Calculated properties

- orthorhombic Pb2Ti2N3F3 (space group Pmmm): SevenNet-l3i5 (machine-learned potential) volume of the conventional unit cell 133.5 Å³, number of atoms in the cell 10, volume per atom 13.35 Å³
- hexagonal Co2AsTe2 (space group P63/mmc): r2SCAN+rVV10 volume of the conventional unit cell (10 atoms) 189.4 Å³